Calculated properties

We ran HSE06 with spin–orbit coupling on holes in B6O18RhSr6Y in R-3 (remark: The holes are so heavy that they may hop rather than move in bands, which the calculation assumes) and found that its highest power factor over relaxation time (300 K) is 2.7 ×10¹⁰ W/(m K² s), its highest power factor over relaxation time (600 K) is 2.0 ×10¹⁰ W/(m K² s) and its highest power factor over relaxation time (900 K) is 1.7 ×10¹⁰ W/(m K² s).